Computed values

HSE06 with spin–orbit coupling predicts that monoclinic CoSbP [No. 14] has an intrinsic Seebeck coefficient along the direction of highest electrical conductivity at 300 K of 195 uV/K, an intrinsic Seebeck coefficient along the direction of highest electrical conductivity at 600 K of 159 uV/K, an intrinsic Seebeck coefficient along the direction of highest electrical conductivity at 900 K of 160 uV/K, a S (undoped, second-best conducting axis, 300 K) of 492 uV/K, a S (undoped, second-best conducting axis, 600 K) of 297 uV/K and a S (undoped, second-best conducting axis, 900 K) of -186 uV/K. r²SCAN with spin–orbit coupling gives rhombohedral ZnInAsTe [No. 160] (remark: The undoped crystal's own electrons and holes change the coefficient by 10 μV/K or more up to 10¹⁸ per cm³ at 600 K and up to 10¹⁹ at 900 K, and the second set's often at heavier doping and lower temperature too. Those values hang on the gap, and on giving electrons and holes the same relaxation time. r2SCAN usually makes a gap too narrow. HSE06 gives these bands a gap of 0.81 eV) a Seebeck coefficient α at 300 K without doping of -651 uV/K, a Seebeck coefficient α at 600 K without doping of -314 uV/K and a Seebeck coefficient α at 900 K without doping of -204 uV/K. r²SCAN with spin–orbit coupling predicts that rhombohedral GaAlSbAs [No. 160] (remark: The undoped crystal's own electrons and holes change the coefficient by 10 μV/K or more up to 10¹⁹ per cm³ at 300 K, up to 10¹⁹ at 600 K and up to 10²⁰ at 900 K, and the second set's often at heavier doping and lower temperature too. Those values, of which some even have their sign reversed, hang on the gap, and on giving electrons and holes the same relaxation time. r2SCAN usually makes a gap too narrow. HSE06 gives these bands a gap of 0.04 eV) has a Seebeck coefficient along a at zero doping and T = 300 K of -27 uV/K, a Seebeck coefficient along a at zero doping and T = 600 K of -32 uV/K, a Seebeck coefficient along a at zero doping and T = 900 K of -36 uV/K, an intrinsic c-axis thermopower at 300 K of -10 uV/K, an intrinsic c-axis thermopower at 600 K of -46 uV/K and an intrinsic c-axis thermopower at 900 K of -43 uV/K. r²SCAN with spin–orbit coupling gives tetragonal Al2SiO [No. 122] (remark: The undoped crystal's own electrons and holes change the coefficient by 10 μV/K or more up to 10²⁰ per cm³ at 300 K, up to 10²¹ at 600 K and up to 10²¹ at 900 K, and the second set's often at heavier doping and lower temperature too. Those values hang on the overlap, and on giving electrons and holes the same relaxation time. r2SCAN can close a real gap. HSE06 gives these bands no gap) a Seebeck coefficient α at 300 K without doping of 18 uV/K, a Seebeck coefficient α at 600 K without doping of 26 uV/K and a Seebeck coefficient α at 900 K without doping of 27 uV/K. r²SCAN with spin–orbit coupling predicts that monoclinic LuBiO4 [No. 13] (remark: The undoped crystal's own electrons and holes change the coefficient by 10 μV/K or more up to 10¹⁹ per cm³ at 900 K, and the second set's often at heavier doping and lower temperature too. Those values, of which some even have their sign reversed, hang on the gap, and on giving electrons and holes the same relaxation time. r2SCAN usually makes a gap too narrow. HSE06 gives these bands a gap of 2.06 eV) has a Seebeck coefficient α at 600 K without doping of -640 uV/K and a Seebeck coefficient α at 900 K without doping of -436 uV/K. r²SCAN with spin–orbit coupling predicts that AgTiF5 [Immm] has a Seebeck coefficient α at 900 K without doping of -68 uV/K. r²SCAN with spin–orbit coupling gives tetragonal Ga2Te3 (gallium sesquitelluride) [No. 109] (remark: The undoped crystal's own electrons and holes change the coefficient by 10 μV/K or more up to 10¹⁸ per cm³ at 900 K, and the second set's often at heavier doping and lower temperature too. Those values hang on the gap, and on giving electrons and holes the same relaxation time. r2SCAN usually makes a gap too narrow. HSE06 gives these bands a gap of 1.41 eV) a Seebeck coefficient α at 600 K without doping of -118 uV/K and a Seebeck coefficient α at 900 K without doping of -70 uV/K. HSE06 with spin–orbit coupling predicts that hexagonal GST-124 [No. 166] has a Seebeck coefficient along a at zero doping and T = 300 K of 35 uV/K, an intrinsic c-axis thermopower at 300 K of 134 uV/K, an intrinsic c-axis thermopower at 600 K of 222 uV/K and an intrinsic c-axis thermopower at 900 K of 194 uV/K. r²SCAN with spin–orbit coupling gives tetragonal Cu2MgSiTe4 [No. 121] (remark: The undoped crystal's own electrons and holes change the coefficient by 10 μV/K or more up to 10¹⁸ per cm³ at 900 K, and the second set's often at heavier doping and lower temperature too. Those values hang on the gap, and on giving electrons and holes the same relaxation time. r2SCAN usually makes a gap too narrow. HSE06 gives these bands a gap of 1.37 eV) a Seebeck coefficient along a at zero doping and T = 600 K of -126 uV/K, a Seebeck coefficient along a at zero doping and T = 900 K of -47 uV/K, an intrinsic c-axis thermopower at 600 K of 196 uV/K and an intrinsic c-axis thermopower at 900 K of 223 uV/K. r²SCAN with spin–orbit coupling predicts that orthorhombic Ag2SnTeS2 [No. 36] (remark: The undoped crystal's own electrons and holes change the coefficient by 10 μV/K or more up to 10¹⁸ per cm³ at 600 K and up to 10¹⁹ at 900 K, and the second set's often at heavier doping and lower temperature too. Those values, of which some even have their sign reversed, hang on the gap, and on giving electrons and holes the same relaxation time. r2SCAN usually makes a gap too narrow. HSE06 gives these bands a gap of 1.06 eV) has a Seebeck coefficient along a at zero doping and T = 300 K of -777 uV/K, a Seebeck coefficient along a at zero doping and T = 600 K of -390 uV/K, a Seebeck coefficient along a at zero doping and T = 900 K of -266 uV/K, a S_b (undoped, 300 K) of -597 uV/K, a S_b (undoped, 600 K) of -290 uV/K and a S_b (undoped, 900 K) of -194 uV/K. r²SCAN with spin–orbit coupling predicts that orthorhombic Ag2S3 [No. 43] (remark: The undoped crystal's own electrons and holes change the coefficient by 10 μV/K or more up to 10¹⁸ per cm³ at 900 K, and the second set's often at heavier doping and lower temperature too. Those values hang on the gap, and on giving electrons and holes the same relaxation time. r2SCAN usually makes a gap too narrow. HSE06 gives these bands a gap of 1.71 eV) has a Seebeck coefficient along a at zero doping and T = 600 K of 209 uV/K, a Seebeck coefficient along a at zero doping and T = 900 K of 227 uV/K, an intrinsic c-axis thermopower at 600 K of 241 uV/K and an intrinsic c-axis thermopower at 900 K of 110 uV/K. r²SCAN with spin–orbit coupling predicts that orthorhombic perovskite barium zirconium trisulfide (remark: The undoped crystal's own electrons and holes change the coefficient by 10 μV/K or more up to 10¹⁸ per cm³ at 900 K, and the second set's often at heavier doping and lower temperature too. Those values hang on the gap, and on giving electrons and holes the same relaxation time. r2SCAN usually makes a gap too narrow. HSE06 gives these bands a gap of 1.75 eV) has a Seebeck coefficient α at 900 K without doping of -607 uV/K. HSE06 with spin–orbit coupling predicts that monoclinic Bi2Se3 (dibismuth triselenide) [No. 12] has an undoped Seebeck coefficient along the third-best conducting direction at 300 K of -38 uV/K, an undoped Seebeck coefficient along the third-best conducting direction at 600 K of 116 uV/K and an undoped Seebeck coefficient along the third-best conducting direction at 900 K of 103 uV/K. HSE06 gives hexagonal NdPdAs [No. 194] a Seebeck coefficient along a at zero doping and T = 300 K of -4 uV/K, a Seebeck coefficient along a at zero doping and T = 600 K of 2 uV/K, a Seebeck coefficient along a at zero doping and T = 900 K of 8 uV/K, an intrinsic c-axis thermopower at 300 K of -60 uV/K, an intrinsic c-axis thermopower at 600 K of -97 uV/K and an intrinsic c-axis thermopower at 900 K of -116 uV/K. r²SCAN with spin–orbit coupling gives rhombohedral Bi3In3S8 [No. 166] (remark: The undoped crystal's own electrons and holes change the coefficient by 10 μV/K or more up to 10²¹ per cm³ at 300 K, up to 10²¹ at 600 K and up to 10²¹ at 900 K, and the second set's often at heavier doping and lower temperature too. Those values, of which some even have their sign reversed, hang on the overlap, and on giving electrons and holes the same relaxation time. r2SCAN can close a real gap. HSE06 gives these bands no gap) a Seebeck coefficient α at 300 K without doping of -3 uV/K, a Seebeck coefficient α at 600 K without doping of -4 uV/K and a Seebeck coefficient α at 900 K without doping of -6 uV/K. r²SCAN with spin–orbit coupling predicts that orthorhombic La2ZnSnS5 [No. 36] (remark: The undoped crystal's own electrons and holes change the coefficient by 10 μV/K or more up to 10¹⁹ per cm³ at 900 K, and the second set's often at heavier doping and lower temperature too. Those values hang on the gap, and on giving electrons and holes the same relaxation time. r2SCAN usually makes a gap too narrow. HSE06 gives these bands a gap of 1.09 eV) has a Seebeck coefficient α at 600 K without doping of -30 uV/K and a Seebeck coefficient α at 900 K without doping of -63 uV/K.